1. O$_2$PbSr [P2$_1$/m]: r²SCAN+rVV10 unit cell volume (Z = 2) 154.2 Å³
2. As$_2$Ba$_2$CaF$_4$Zn$_2$ [I4/mmm]: r2SCAN volume of the conventional unit cell 422.8 Å³, number of atoms in the cell 22
3. C12A7 [I$\bar{4}$]: BLYP cell volume 1794 Å³, number of atoms in the cell 118
4. O$_6$SSb$_2$ [C2]: r²SCAN+D4 volume of the conventional unit cell (18 atoms) 278.6 Å³